compound; symmetry; system; theory; remark; result; measured
Nb₂BaN₄; Cc, no. 9; -; r2SCAN meta-GGA; -; static εr 14.5; -
PdMnZr₂; P4/mmm, no. 123; -; r2SCAN meta-GGA; -; "elastic constant C11 166 GPa; elastic constant C12 59.7 GPa; elastic constant C13 96.6 GPa; elastic constant C33 132 GPa; elastic constant C44 61.7 GPa; elastic constant C66 43.7 GPa"; -
Co2Se2ICl; Pmm2; -; HSE06 hybrid DFT; -; calculated VBM–CBM gap 0.47 eV; -
V₅S₈; C2/m, no. 12; -; r²SCAN+rVV10; -; "shear modulus 54 GPa; modulus of elasticity 130 GPa"; -
In₂Te₃; I4₁md, no. 109; interstitial In (Inᵢ); HSE06 hybrid DFT; further charges may be stable; "(2+/+) thermodynamic transition level above the valence band edge 0.01 eV; (2+/+) thermodynamic transition level below the conduction band edge 1.91 eV; (+/0) thermodynamic transition level above the valence band edge 1.85 eV; (+/0) thermodynamic transition level below the conduction band edge 0.07 eV"; -
Ga₂Ni₂Sc; I4/mmm, no. 139; -; r2SCAN meta-GGA; -; "interband contribution to ε2 at 3 eV 13; interband contribution to ε2 at 5 eV 6.8"; -
SnCoMgLa₂; P4/mmm, no. 123; -; r2SCAN meta-GGA; -; density of states at the Fermi level with spin-orbit coupling 0.42 per eV per atom; -
CdNaCsO₂; C2/m, no. 12; -; B3LYP; -; average volume per atom 19.9 A^3/atom; -
D019 Fe3Ga; P63/mmc; -; r2SCAN meta-GGA; -; "maximum atomic magnetic moment μ_max 2.61 μ_B; magnetic polarization J 1.76 T; modulus of the electron spin polarization P(EF) 22 %; energy advantage of parallel spin alignment over the best alternative arrangement 61 meV per magnetic atom"; Fe3Ga (Fm-3m): ordered moment 2.18 μB (for Fe, 298 K, site D)
rock-salt SrSe; Fm-3m; -; r²SCAN + SOC; -; "valence-band split-off energy 0.40 eV; hole-band spin splitting 0.00 meV; linear spin-splitting coefficient for holes 0.00 eV Å; energy separation of the spin-split conduction bands 0.00 meV; SOC-induced spin-splitting parameter α (conduction band) 0.00 eV Å"; -
NbLa₃O₇(101) surface; Cmcm, no. 63; a half-occupied layer of O termination above O and O, from the bulk band edges; HSE06 hybrid DFT; -; surface electron affinity (EA) 2.30 eV; -
MgGeN₂; I4̄2d, no. 122; temperature: 300; r²SCAN+rVV10; -; "phonon thermal conductivity κph in the direction where it is highest, from the Boltzmann equation with r2SCAN at room temperature 72.44 W/mK; isotropic average of the lattice thermal conductivity tensor at room temperature without isotopic disorder (phonon Boltzmann equation, r2SCAN meta-GGA) 76.89 W/mK; relative weight of four-phonon processes in the scattering of heat-conducting phonons at room temperature (r2SCAN Boltzmann transport) 1.8 %; phonon MFP at 50% of cumulative κL at room temperature from the Boltzmann transport equation with r2SCAN 189.8 nm; κL along a at room temperature (BTE, r2SCAN) 66.83 W/mK; r2SCAN lattice thermal conductivity κL in the b direction at room temperature from the phonon Boltzmann equation 66.83 W/mK"; -
MgLi₁₄F₁₆(310) surface; I4/mmm, no. 139; -; r2SCAN meta-GGA; -; surface energy per unit area 0.65 J/m2; -
CuMn₂P₂O₈; P1̄, no. 2; -; r²SCAN+U; -; "root-mean-square displacement of copper atoms along a at 298 K 0.073 angstrom; rms displacement of Cu along the b axis at 298 K 0.084 angstrom; root-mean-square displacement of copper along the c axis at 298 K 0.098 angstrom; root-mean-square displacement of manganese atoms along a at 298 K 0.104 angstrom; rms displacement of Mn along the b axis at 298 K 0.089 angstrom; root-mean-square displacement of manganese along the c axis at 298 K 0.083 angstrom"; -
Co₁₆TiY₂; R3m, no. 160; -; r²SCAN + SOC; -; net spin magnetization 1.21 T; -
FeCuF₅; P1̄, no. 2; -; r²SCAN+U; -; "EFG tensor eigenvalue Vzz for Cu -17.0 ×10²¹ V/m²; asymmetry parameter η of the Cu EFG tensor 0.07; magnitude of CQ(Cu) 90.3 MHz; highest nuclear quadrupole resonance frequency of copper 45.2 MHz; EFG tensor eigenvalue Vzz for Fe -1.06 ×10²¹ V/m²; asymmetry parameter η of the Fe EFG tensor 0.74"; -